First-principles data

At the r²SCAN+D3(BJ) level, WSSe (Pm, #6) (+1.5% uniaxial deformation along [001]) shows a longest distance from S to its first shell of neighbours of 2.419 Å. According to r²SCAN, rubidium hydrosulfide (Cmcm, #63) (biaxially strained by -1% in the (001) plane) has a longest distance from S to its first shell of neighbours of 1.347 Å and a strain normal to the (001) plane of 0.694 %. According to HSE06+D3, orthorhombic silicon disulfide (-1.5% uniaxial deformation along [100]) has a longest distance from S to its first shell of neighbours of 2.125 Å and a mean transverse strain of 0.433 %. According to HSE06, ZnCd4S4Se (P1) (-1.5% uniaxial strain along [010]) has a longest distance from S to its first shell of neighbours of 2.553 Å and a mean transverse strain of 0.508 %.